Simulation summary

compound & space group & case & functional & second-best-axis μ$_{p}$ at 300 K computed with AMSET [cm2/V·s] & polar optical phonon (POP) fraction of intrinsic hole scattering at 300 K [%] & μ$_{h}$ (p = 10¹⁹ cm⁻³, 300 K, AMSET) [cm2/V·s] & hole conductivity σ$_{p}$ from AMSET (10¹⁹ holes/cm³, 300 K) [S/cm] & ZT_max (p-type, T = 300 K, κ$_{ph}$ assumed) & hole deformation potential Ξ$_{h}$ [eV] \\
\hline
tetragonal lanthanum oxytelluride & #139 & temperature: 300, carriers: holes, doping: 19 & r²SCAN & 31 & 94 & 34 & 55 & 0.18 & 5.3 \\